Simulation summary

With GW (G0W0 from r2SCAN), we obtain for Ta2Mo2O11 in R-3m a calculated band gap of 4.6 eV.
Calculations on RuLaP in P4/nmm with HSE06 yield an average DOS within approximately ±0.2 eV of the Fermi level of 0.235 states/eV per atom.